* manganese aluminum (MnAl) (Pmma): r²SCAN distance to the convex hull 11 meV per atom, cohesive energy E_c 3.72 eV atom⁻¹, Fermi-level density of states 0.40 per eV per atom, bare linear specific-heat coefficient γ_b 1.86 mJ/(mol K²), density 4.87 g/cc [experiment: MnAl (τ (L1_0), P4/mmm): density = 5.2 g/cm³]
* TaFe2Rh (P4/mmm): r²SCAN distance to the convex hull 107 meV per atom, cohesive energy E_c 5.84 eV atom⁻¹, Fermi-level density of states 0.58 per eV per atom, bare linear specific-heat coefficient γ_b 5.44 mJ/(mol K²), density 12.09 g/cc, formation energy with SOC -0.166 eV atom⁻¹
* ScTe3 (Cmcm): r2SCAN+rVV10, harmonic, at constant volume harmonic heat capacity C_V at 298 K (r2SCAN) 97.2 J/(mol K)
* Sc2MoO6 (P321): r2SCAN, harmonic, at constant volume harmonic heat capacity C_V at 298 K (r2SCAN) 168.3 J/(mol K)
* Mg4In15Sn (P4/mmm): r²SCAN cohesive energy E_c 2.34 eV atom⁻¹, Fermi-level density of states 0.36 per eV per atom, bare linear specific-heat coefficient γ_b 17.0 mJ/(mol K²), density 6.49 g/cc, formation energy with SOC -0.040 eV atom⁻¹
* CaAu2Al3 (C2/m): r²SCAN distance to the convex hull 86 meV per atom, cohesive energy E_c 3.84 eV atom⁻¹, Fermi-level density of states 0.39 per eV per atom, bare linear specific-heat coefficient γ_b 5.46 mJ/(mol K²), density 7.02 g/cc, formation energy with SOC -0.588 eV atom⁻¹
* Ti2Ge (Fmmm): PBEsol+DMFT γ_el 9.018 mJ/(mol K²)
* PbFe(BO3)2 (R-3): r2SCAN+U distance to the convex hull 54 meV per atom, Fermi-level density of states 0.06 per eV per atom, bare linear specific-heat coefficient γ_b 1.4 mJ/(mol K²), density 5.88 g/cc, formation energy with SOC -2.005 eV atom⁻¹
* RbPdAlF6 (Pnma): r²SCAN C_v(50 K) 51.3 J/(mol K), C_v(100 K) 97.2 J/(mol K), C_v(200 K) 157.5 J/(mol K), C_v(298 K) 186.3 J/(mol K), C_v(600 K) 213.3 J/(mol K), C_v(1000 K) 220.5 J/(mol K)
* MgGaF6 (Fm-3m): r²SCAN distance to the convex hull 138 meV per atom, cohesive energy E_c 3.99 eV atom⁻¹, Fermi-level density of states 0.67 per eV per atom, bare linear specific-heat coefficient γ_b 12.64 mJ/(mol K²), density 3.05 g/cc
* HgCdTe2 (P3m1): r2SCAN+rVV10 mean atomic volume V_at (T = 300 K) 34.84 A^3/atom, density ρ at T = 300 K 6.77 g/cc, bulk modulus K_0 in the static approximation 43 GPa, bulk modulus (0 K) 42 GPa, bulk modulus (300 K) 42 GPa, constant-pressure heat capacity at 300 K 98.0 J/(mol K)
* Ag6ZnIn2 (P42/mnm): r²SCAN distance to the convex hull 27 meV per atom, cohesive energy E_c 2.64 eV atom⁻¹, Fermi-level density of states 0.26 per eV per atom, bare linear specific-heat coefficient γ_b 5.58 mJ/(mol K²), density 9.69 g/cc
* Ti3Ag3Au (Cmcm), Cmcm order with 56% unlike pairs: PBEsol+DMFT γ_el 20.741 mJ/(mol K²)
* SrMgCuGa2 (Imm2): r²SCAN distance to the convex hull 78 meV per atom, cohesive energy E_c 2.95 eV atom⁻¹, Fermi-level density of states 0.46 per eV per atom, bare linear specific-heat coefficient γ_b 5.35 mJ/(mol K²), density 5.00 g/cc
* Zr2PdCu (P4/mmm): PBEsol+DMFT γ_el 11.696 mJ/(mol K²)
* SiTe2 (P21/c): r2SCAN, harmonic, at constant volume harmonic heat capacity C_V at 298 K (r2SCAN) 69.0 J/(mol K)
* ScGe (Cmcm): r²SCAN phonon contribution to the entropy (T = 50 K) 3.6 J/(mol K), phonon contribution to the entropy (T = 100 K) 16.6 J/(mol K), phonon contribution to the entropy (T = 200 K) 41.8 J/(mol K), phonon contribution to the entropy (T = 298 K) 59.8 J/(mol K), phonon contribution to the entropy (T = 600 K) 93.2 J/(mol K), phonon contribution to the entropy (T = 1000 K) 118.4 J/(mol K)
* Ti3FeN (Cmcm), (110) surface, 5.7 Å film: PBEsol+DMFT γ_el 15.230 mJ/(mol K²)
* K2Zn2Be2Si3O11 (Imma): r²SCAN C_v(50 K) 60 J/(mol K), C_v(100 K) 142 J/(mol K), C_v(200 K) 258 J/(mol K), C_v(298 K) 334 J/(mol K), C_v(600 K) 436 J/(mol K), C_v(1000 K) 474 J/(mol K)
* Ir5Rh4(001) surface (I4/mmm), 3.8 Å film: PBEsol+DMFT γ_el 38.088 mJ/(mol K²)
* A15 V3Au (Pm-3n): PET-OMAD-S (machine-learned potential) isotropically averaged linear thermal expansion coefficient (TEC) at 300 K 8.527 ×10⁻⁶ K⁻¹, macroscopic Grüneisen parameter at 300 K 1.789, heat capacity C_p at 300 K 94.60 J/(mol K), S(298.15 K) 123.72 J/(mol K)
* TaRh2 (Immm): PBEsol+DMFT γ_el 7.530 mJ/(mol K²)
* Au4Al3 (I4/mmm): r²SCAN distance to the convex hull 21 meV per atom, cohesive energy E_c 3.85 eV atom⁻¹, Fermi-level density of states 0.14 per eV per atom, bare linear specific-heat coefficient γ_b 2.38 mJ/(mol K²), density 12.49 g/cc, formation energy with SOC -0.381 eV atom⁻¹
* HfPdPtCu (I-4m2): r²SCAN distance to the convex hull 15 meV per atom, cohesive energy E_c 5.80 eV atom⁻¹, Fermi-level density of states 0.35 per eV per atom, bare linear specific-heat coefficient γ_b 3.28 mJ/(mol K²), density 14.69 g/cc, formation energy with SOC -0.789 eV atom⁻¹
* amorphous C67H33 at 2.518 g/cm³: r2SCAN+rVV10 (remark: a learned potential made the glass; the glass is under strong stress) S_vib(300 K) 0.417 k_B per atom, zero point energy E_ZP 226 meV per atom
* La2Rh2AuSi3 (Amm2): r²SCAN distance to the convex hull 2 meV per atom, cohesive energy E_c 5.58 eV atom⁻¹, Fermi-level density of states 0.52 per eV per atom, bare linear specific-heat coefficient γ_b 9.76 mJ/(mol K²), density 8.15 g/cc, formation energy with SOC -1.068 eV atom⁻¹
* TiTa2B2 (P4/mbm): PBEsol+DMFT at 600 K with a fixed double counting proportion of states on the magnetic ions at the poorer edge of the DMFT band gap, defined as 0 if the gap is absent or set by a broad band 0.00 %, electronic heat capacity coefficient by DMFT 8.015 mJ/(mol K²)
* YRh2Si2 (I4/mmm): r²SCAN phonon contribution to the entropy (T = 50 K) 7.5 J/(mol K), phonon contribution to the entropy (T = 100 K) 34.5 J/(mol K), phonon contribution to the entropy (T = 200 K) 89.5 J/(mol K), phonon contribution to the entropy (T = 298 K) 131.5 J/(mol K), phonon contribution to the entropy (T = 600 K) 213.0 J/(mol K), phonon contribution to the entropy (T = 1000 K) 275.5 J/(mol K)
* RbAuScTe3 (P21/m): r2SCAN+rVV10 distance to the convex hull 56 meV per atom, cohesive energy E_c 3.68 eV atom⁻¹, Fermi-level density of states 0.29 per eV per atom, bare linear specific-heat coefficient γ_b 4.14 mJ/(mol K²), density 6.14 g/cc, formation energy with SOC -0.953 eV atom⁻¹
* TiVGe (P4/nmm): PBEsol+DMFT γ_el 5.697 mJ/(mol K²)
* BaSr2Si3O9 (P-1): r²SCAN C_v(50 K) 54 J/(mol K), C_v(100 K) 122 J/(mol K), C_v(200 K) 208 J/(mol K), C_v(298 K) 261 J/(mol K), C_v(600 K) 332 J/(mol K), C_v(1000 K) 357 J/(mol K)
* Ti2ZrTaW4Si4 (Amm2): PBEsol+DMFT γ_el 23.02 mJ/(mol K²)